DFT (r2SCAN) run on rhombohedral RbNa3Ta2W2O12 (No. 166) finished: total magnetic moment = 0.00 μB/formula unit
DFT (r2SCAN) run on tetragonal RaBaCu4O4 (No. 119) finished: total magnetic moment = 0.00 μB/formula unit
vdW-DF3-opt2 run on rhombohedral Pb2Zn(BO3)2 (No. 148) finished: total magnetic moment = 0.00 μB/formula unit
r2SCAN+rVV10 run on rhombohedral Ba2NiPt (No. 160) finished: total magnetic moment = 0.17 μB/formula unit